First-principles data

GFN1-xTB (tight binding) predicts that Mo4S4Se3Te in P3m1, trigonal (remark: doubtful: it relaxed to a cell whose proportions differ from the given one's by over 8%) has a conventional cell volume of 226.4 Å³ and a number of formula units Z of 1.

r2SCAN gives MnFeIrGa in F-43m, cubic a unit cell volume of 212.3 Å³ and a number of atoms in the cell of 16.

r2SCAN gives Cr3Si-type Mo3Al a volume of the unit cell of 121.0 Å³, a number of formula units Z of 2 and a volume per atom of 15.12 Å³.

PBEsol predicts that RbK2NbO4 in I-42m, tetragonal has a unit-cell volume (Z = 2) of 349.7 Å³.

r2SCAN gives MnP-type IrSi a volume of the unit cell (8 atoms) of 113.5 Å³ and a volume per atom of 14.19 Å³.

optB88-vdW predicts that cubic antiperovskite Ca3SnO has a unit cell volume (5 atoms) of 111.7 Å³ and a volume per atom of 22.34 Å³.

r²SCAN+rVV10 gives K2SnS4 in C2/m, monoclinic a unit-cell volume (Z = 4) of 808.1 Å³.

r2SCAN gives Co2P in Fm-3m, cubic a conventional cell volume of 134.6 Å³ and a number of formula units Z of 4.

HSE06 gives TiNbWAl9 in Fmm2, orthorhombic a unit-cell volume of 735.1 Å³ and a number of formula units Z of 4.

r²SCAN+rVV10 gives C14H18N4O2 in P-1, triclinic a conventional cell volume (Z = 2) of 674.1 Å³.

HISS+SOC predicts that BaPtSb2 in P2/m has a conventional cell volume of 118.0 Å³ and a number of atoms in the cell of 4.

r2SCAN predicts that V8Si9As7 in P4mm, tetragonal has a unit cell volume of 339.6 Å³ and a number of atoms in the cell of 24.

r2SCAN predicts that Mg3RuPd2InGa2 in Amm2, orthorhombic has a unit cell volume of 304.4 Å³ and a number of atoms in the cell of 18.

vdW-DF-cx gives SrPbNb2O6 in P4/mmm a conventional cell volume (10 atoms) of 132.5 Å³ and a volume per atom of 13.25 Å³.

PBEsol predicts that Fe2Co3Ni3B4 in Amm2, orthorhombic has a unit cell volume (Z = 2) of 204.3 Å³.

r²SCAN+rVV10 predicts that Hg7Cd8MoSe8S8 in P1 has a conventional cell volume (32 atoms) of 859.2 Å³.